First-principles data

crystal & space group & method & remark & result \\
\hline
FeBi3O7 & #4 & r2SCAN+U and PBEsol+U & signs depend on the cell's orientation & piezoelectric constant e34 -0.10 C/m2; piezoelectric constant e36 0.05 C/m2 \\
Cd2TeSe & #115 & r2SCAN+rVV10 and r2SCAN & signs depend on the cell's orientation & piezoelectric constant e15 0.14 C/m2; piezoelectric constant e31 0.14 C/m2 \\
V4SrO10 & #8 & r2SCAN+U and HSE06 & signs depend on the cell's orientation & piezoelectric constant e31 0.00 C/m2; piezoelectric constant e32 0.15 C/m2; piezoelectric constant e33 0.34 C/m2; piezoelectric constant e35 0.08 C/m2 \\
TlCdN3O6 & #146 & r2SCAN meta-GGA & signs depend on the cell's orientation & piezoelectric constant e11 -0.14 C/m2; piezoelectric constant e14 -0.02 C/m2; piezoelectric constant e15 -0.05 C/m2; piezoelectric constant e22 -0.01 C/m2; piezoelectric constant e31 -0.17 C/m2; piezoelectric constant e33 -0.18 C/m2 \\